MACE-MPA-0 (machine-learned potential) run on NiCuTe (F-43m) finished: unit cell volume (Z = 4) = 200.7 Å³
SCAN run on zinc-blende CdO finished: cell volume V = 131.1 Å³, number of formula units Z = 4
r²SCAN run on CsNbO3 (Pbcm) finished: unit cell volume (20 atoms) = 420.0 Å³
r²SCAN run on Zr2Co2Cu (Immm) finished: unit cell volume (10 atoms) = 152.3 Å³